Computed values

Calculations on Sb in Cu at 300 °C and +0.4 GPa with PBEsol barriers and modes in the five-frequency model (remark: positive pressure is hydrostatic tension) yield a solute diffusion coefficient as log₁₀ D (D in cm²/s) of -16.95.